First-principles data

Ca8P5Br (I-4) was studied in r²SCAN, where its DOS effective mass m_d* of the conduction band equals 5.2 m_e, its conduction band effective density of states N_c at room temperature equals 3e+20 cm⁻³, its energy offset of the second conduction band from the first equals 0.01 eV, its hole effective mass m_p* equals 0.79 m_e, its hole density-of-states effective mass equals 1.2 m_e and its effective density of states for holes at room temperature equals 3.5e+19 cm⁻³.
Within r2SCAN+rVV10, monoclinic CsLiSnSe2 (C2/m, monoclinic) is found to have a DOS effective mass m_d* of the conduction band of 0.40 m_e, a conduction band effective density of states N_c at room temperature of 6.3e+18 cm⁻³, an energy offset of the second conduction band from the first of 0.61 eV, a hole effective mass m_p* of 1.5 m_e, a hole density-of-states effective mass of 2.5 m_e and an effective density of states for holes at room temperature of 1e+20 cm⁻³.
Within r2SCAN+rVV10, orthorhombic lithium tartrate (C222_1, orthorhombic) is found to have a DOS effective mass m_d* of the conduction band of 5.5 m_e, a conduction band effective density of states N_c at room temperature of 3.2e+20 cm⁻³, an energy offset of the second conduction band from the first of 0.19 eV, a hole effective mass m_p* of 13 m_e, a hole density-of-states effective mass of 15 m_e and an effective density of states for holes at room temperature of 1.4e+21 cm⁻³.
Within r2SCAN+rVV10, Hg2PaBr4 (C2/m) is found to have a DOS effective mass m_d* of the conduction band of 10 m_e, a conduction band effective density of states N_c at room temperature of 8.5e+20 cm⁻³, an energy distance to the next-lowest conduction band with the same spin orientation of 0.10 eV, a hole effective mass m_p* of 1.5 m_e, a hole density-of-states effective mass of 1.8 m_e and an effective density of states for holes at room temperature of 5.8e+19 cm⁻³.